compound; space group; functional; result
HgO (mercuric oxide); Pm-3m; optPBE-vdW; "conventional cell volume (Z = 1) 28.06 Å³; volume per atom 14.03 Å³"
BeZnSi2As4; I-4; r2SCAN; "conventional cell volume (Z = 2) 323.1 Å³; volume per atom 20.19 Å³"
HfN (hafnium nitride); P63/mmc; r2SCAN; "conventional cell volume (4 atoms) 46.45 Å³; volume per atom 11.61 Å³"
Co3B (tricobalt boride); I4/mcm; r2SCAN; "conventional cell volume (32 atoms) 299.5 Å³; volume per atom 9.360 Å³"
MgScIrSn; F-43m; r2SCAN; "conventional cell volume (16 atoms) 283.0 Å³; volume per atom 17.69 Å³"
In4HgTe3; Pmmm; PET-OMat-S (machine-learned potential); "conventional cell volume 248.3 Å³; number of formula units Z 1"
Fr2TaOF5; I4mm; r2SCAN+rVV10; "conventional cell volume 395.5 Å³; number of formula units Z 2"
VNiPt; Cmcm; r2SCAN; "conventional cell volume (12 atoms) 154.4 Å³; volume per atom 12.87 Å³"
Ag2Pb3Se4; R-3m; r2SCAN+rVV10; conventional cell volume (hexagonal axes, 54 atoms) 1419 Å³
TiSiS; I4/mmm; r2SCAN; conventional cell volume (12 atoms) 180.1 Å³
C12H18Cd2Cl4N6S2; P-1; r2SCAN+D3(BJ); conventional cell volume (44 atoms) 523.0 Å³
LiTi5N6; C2/m; PBEsol; "conventional cell volume 218.6 Å³; number of formula units Z 2; volume per atom 9.110 Å³"